Simulation summary

Task: estimate the r²SCAN result for SrRh2Al5 (Immm).
Answer: density of states at the Fermi level 0.43 per eV per atom

Q: What does r2SCAN+rVV10 with HSE06 band edges give for an Ag vacancy defect (VAg) in AgCu2NbSe4 (P-42m) (in the growth that favours it most)?
A: The formation energy with the Fermi level at midgap is 0.37 eV.

Task: estimate the r2SCAN+rVV10 result for the (101) surface of Ba2Bi3 (Immm).
Answer: surface formation energy 0.54 J/m²

Task: estimate the r2SCAN+rVV10 with HSE06 band edges result for C on As's site in Ba3As14 (P21/c) (site 4e at 0.29 0.5 0.19, in the growth that favours it most) (remark: further charges may be stable).
Answer: formation energy with the Fermi level at midgap 2.70 eV

Q: What does r²SCAN give for Pt4SnSi (R-3m)?
A: The DOS at EF with SOC is 0.19 per eV per atom.

Task: estimate the r²SCAN result for La2Si2O7 (P1) (remark: signs depend on the cell's orientation).
Answer: second harmonic generation (SHG) coefficient d16 -0.18 pm/V, second harmonic generation (SHG) coefficient d32 0.16 pm/V, second harmonic generation (SHG) coefficient d13 -0.02 pm/V and second harmonic generation (SHG) coefficient d14 0.00 pm/V

Task: estimate the r²SCAN result for La3Pd2Ag9 (Immm).
Answer: reflectivity at 450 nm 46 %, reflectivity at 550 nm 49 %, reflectivity at 633 nm 57 % and reflectivity at 650 nm 58 %

Q: What does r²SCAN give for CrPd2Pt8 (C2/m) (remark: metallic, and in good metals electrons carry most of the heat)?
A: The bulk-to-shear modulus ratio is 3.27, the speed of sound (longitudinal) is 4.30 km/s, the shear-wave speed cs is 2.00 km/s, the average acoustic velocity is 2.26 km/s, the Debye characteristic temperature is 272 K and the glass limit of κ_lat is 0.76 W/(m·K).

Task: estimate the r²SCAN result for La5AgS8 (I-4).
Answer: elastic stiffness C11 112 GPa, elastic stiffness C12 47.1 GPa, elastic stiffness C13 43.9 GPa, elastic stiffness C33 129 GPa, elastic stiffness C44 28.7 GPa and elastic stiffness C66 20.4 GPa

Task: estimate the r2SCAN+rVV10 result for MgHg2CdS4 (I-42m).
Answer: main component Vzz of the EFG tensor at Mg 0.137 ×10²¹ V/m², η of the EFG at Mg 0.00, magnitude of the Mg quadrupole coupling constant 0.660 MHz, highest-frequency Mg NQR line 0.198 MHz, main component Vzz of the EFG tensor at Cd 2.40 ×10²¹ V/m² and η of the EFG at Cd 0.00

Q: What does r2SCAN with spin–orbit coupling give for MgHg3Se4 (I-42m) (remark: The undoped crystal's own electrons and holes change the coefficient by 10 μV/K or more up to 10¹⁹ per cm³ at 600 K and up to 10²⁰ at 900 K, and the second set's often at heavier doping and lower temperature too. Those values, of which some even have their sign reversed, hang on the gap, and on giving electrons and holes the same relaxation time. r2SCAN usually makes a gap too narrow. HSE06 gives these bands a gap of 0.69 eV)?
A: The Sa (undoped, 300 K) is -341 μV K⁻¹, the Sa (undoped, 600 K) is -173 μV K⁻¹, the Sa (undoped, 900 K) is -124 μV K⁻¹, the Seebeck tensor component Scc at 300 K without doping is -337 μV K⁻¹, the Seebeck tensor component Scc at 600 K without doping is -170 μV K⁻¹ and the Seebeck tensor component Scc at 900 K without doping is -121 μV K⁻¹.

Task: estimate the r²SCAN result for Sn4GeS5 (I4).
Answer: me* 0.32 m_e

Q: What does r²SCAN give for a (111)-oriented Heusler Ni2MnSn surface?
A: The surface formation energy is 1.67 J/m².

Q: What does r2SCAN+rVV10 give for LiPb2InI6 (R3)?
A: The E_above_hull is 55 meV/atom, the cohesive energy is 2.68 eV/atom, the calculated density is 5.33 g/cm³ and the ΔHf (incl. SOC) is -0.704 eV/atom.

Task: estimate the r²SCAN result for Ag5AuZn2 (Pbam).
Answer: silver 4d occupation number per atom 9.9, barycentre of the filled part of the Ag 4d band referenced to the Fermi energy -5.06 eV, gold 5d occupation number per atom 9.8, barycentre of the filled part of the Au 5d band referenced to the Fermi energy -4.79 eV, zinc 3d occupation number per atom 10 and barycentre of the filled part of the Zn 3d band referenced to the Fermi energy -7.74 eV

Task: estimate the r2SCAN+rVV10 result for Sr8AsP3Cl4 (R-3m).
Answer: mean Bader atomic volume of strontium 20.4 Å^3, mean Bader atomic volume of arsenic 43.9 Å^3, mean Bader atomic volume of phosphorus 41.9 Å^3 and mean Bader atomic volume of chlorine 35.9 Å^3

Q: What does r2SCAN+U give for PbCo2V2O8 (I4_1cd)?
A: The main component Vzz of the EFG tensor at V is 1.60 ×10²¹ V/m², the η of the EFG at V is 0.29, the magnitude of the V quadrupole coupling constant is 2.01 MHz and the highest-frequency V NQR line is 0.427 MHz.

Task: estimate the rev-vdW-DF2 result for TiRu2RhAl2 (P2/m).
Answer: cell volume per atom 13.8 Å3/atom

Task: estimate the r2SCAN+rVV10 result for Rb2MgTlSb2 (Ibam).
Answer: CIE 1976 lightness 66, color coordinate a* -2, yellowness (b*) -1 and chroma in the CIE L*a*b* colour space 2

Q: What does r²SCAN give for Ge7Si25 (P1)?
A: The me* is 0.28 m_e.

Task: estimate the r²SCAN result for a (10-10)-oriented Sc7P3 surface (P6_3mc) (Sc termination above 2 Sc).
Answer: work function Φ 3.04 eV

Q: What does r2SCAN+rVV10 give for YMnTe3 (P2_1/m)?
A: The net spin moment is 0.80 Bohr magnetons per atom.

Q: What does HSE give for thallium monobromide (TlBr) (Cmcm)?
A: The calculated VBM–CBM gap is 2.69 eV.
In the lab, TlBr (cubic, Pm-3m) shows a band gap of 2.68 eV (298 K).

Task: estimate the HSE result for AgHg2AlTe4 (I-4).
Answer: calculated VBM–CBM gap 0.92 eV